Simulation summary

Within r2SCAN+rVV10, FrHfCl$_{14}$ (P1, no. 1) is found to have a mean Bader basin volume (Fr) of 42.0 Å³, a mean Bader basin volume (Hf) of 11.5 Å³ and a mean Bader basin volume (Cl) of 28.9 Å³. Ba$_2$Pt$_6$ZnAs (C2/m, no. 12) was studied in DFT (r2SCAN), where its volume equals 22 Å³ per atom. SrSn$_2$ (Pnma, no. 62) was studied in DFT (PBEsol), where its density of states within about 0.4 eV of the Fermi level equals 0.330 states/eV per atom and its highest zone-centre vibration of the computed cell equals 175.4 cm⁻¹. YMgO(BO3) (Pnma) was studied in DFT (r2SCAN), where its rms displacement along one axis at 298 K (Y) equals 0.067 Å, its rms displacement along one axis at 298 K (Mg) equals 0.101 Å, its rms displacement along one axis at 298 K (B) equals 0.079 Å and its rms displacement along one axis at 298 K (O) equals 0.092 Å. Within r2SCAN+rVV10 with HSE06 band edges, an orthorhombic Pd$_3$Te$_2$(010)/tetragonal Sr$_3$Ti$_2$O$_7$(001) Schottky contact (remark: this method failed a lab check: a barrier's change between two metals on one substrate) is found to have an electron barrier of 1.12 eV and a hole barrier of 2.33 eV. Within DFT (r2SCAN), PaPuZr2N4 (P2/m) is found to have a sizes of spin moments (with spin-orbit coupling, Pu) of 4.10 μB. ZnPdTeO$_6$ (P$\bar{3}$1c, no. 163) (at 300 K) was studied in DFT (r2SCAN), where its median free path (heat carriers) equals 39 nm, its median speed (heat carriers) equals 3.2 km/s and its median lifetime (heat carriers) equals 12 ps. Within r2SCAN with HSE06 band edges, the Pd$_2$Ga/SiGe(001) interface (remark: this method failed its lab check) is found to have an electron barrier of 0.74 eV and a hole barrier of 0.30 eV. Within hybrid DFT (HSE06), interstitial F neighboring interstitial F in diamond-cubic germanium is found to have a binding energy (positive if they attract) (F_i(-1) + F_i(+1) → F_i–F_i(0)) of 0.95 eV and a binding energy (positive if they attract) (F_i(-1) + F_i(-1) → F_i–F_i(-2)) of -0.16 eV. SrSb$_2$HfO$_6$ (R3, no. 146) was studied in HISS (remark: doubtful), where its elastic Debye temperature equals 246.3 K. Within DFT (r2SCAN), Ga$_2$SeS$_2$ (Imm2, no. 44) is found to have a r2SCAN gap without the coupling of 1.12 eV. Within PET-OMat-S (machine-learned potential), ordered LaSn$_{0.25}$Ge$_{0.75}$ (Cm, no. 8) (-1% biaxial strain in the (010) plane) is found to have an energy relative to the unstrained cell of 2.202 meV/atom and a mean in-plane stress, positive in tension of -1.168 GPa. Within hybrid DFT (HSE06), Ba4Mg3ZnGe4 (I-42m) is found to have a density of states within about 0.4 eV of the Fermi level of 0.087 states/eV per atom, a highest zone-centre vibration of the computed cell of 264.5 cm⁻¹ and an energy of mixing from BaMgGe and BaZnGe in the P4/nmm structure of 5.834 meV/atom. A (11$\bar{2}$4)-oriented surface of hexagonal MnNiGa was studied in DFT (r2SCAN), where its work function equals 4.4 eV. Within r2SCAN+U, CoFeCrO4 (Imma) is found to have a mean Bader basin volume (Co) of 8.6 Å³, a mean Bader basin volume (Fe) of 9.7 Å³, a mean Bader basin volume (Cr) of 7.5 Å³ and a mean Bader basin volume (O) of 11.8 Å³. Within r2SCAN+rVV10, the interface between Rh(111) and AlF$_3$(01$\bar{1}$2) is found to have a spacing of 2.15 Å.